Calculated properties

| crystal | symmetry | functional | unscreened Drude plasma energy [eV] | minimum unscreened plasma energy over polarizations [eV] | lowest plasmon frequency [eV] | solar absorptance of an opaque sample [%] | visible light transmission (VLT) through a 10 nm film [%] | spectral width of the hyperbolic regime [eV] |
|---|---|---|---|---|---|---|---|---|
| Zr2AlSi2 | C2/c | DFT-r2SCAN | 3.96 | 3.74 | 17.69 | 44 | 24 | 0.00 |